Compound  Theory  Remark  Result
tetragonal NiSi₃P₄ (102)/rhombohedral ZnPdF₆ (011̄2) heterojunction  r2SCAN+rVV10 with HSE06 band edges  -  valence band offset (NiSi₃P₄ relative to ZnPdF₆) 3.06 eV; conduction band offset (NiSi₃P₄ relative to ZnPdF₆) 0.07 eV
cubic AlSb (110)/tetragonal InGaSb₂ (100) [zincblende (110)] heterojunction, lattice match 2  r2SCAN+rVV10 with HSE06 band edges  not checked against measurements  valence band offset (AlSb relative to InGaSb₂) -0.63 eV; conduction band offset (AlSb relative to InGaSb₂) 0.81 eV
hexagonal WS₂ (0001)/tetragonal NiF₂ (101) heterojunction  r2SCAN+rVV10 with HSE06 band edges  -  valence band offset (WS₂ relative to NiF₂) 3.05 eV; conduction band offset (WS₂ relative to NiF₂) -1.43 eV
F-43m AlP(110) on F-43m GaAs(110)  HSE06  -  valence band offset (AlP relative to GaAs) -1.19 eV
tetragonal AlInAs₂ (100) [zincblende (110)]/tetragonal InGaP₂ (112) [zincblende (110)] heterojunction, lattice match 4  r2SCAN+rVV10  not checked against measurements  valence band offset (AlInAs₂ relative to InGaP₂) 0.26 eV; conduction band offset (AlInAs₂ relative to InGaP₂) 0.01 eV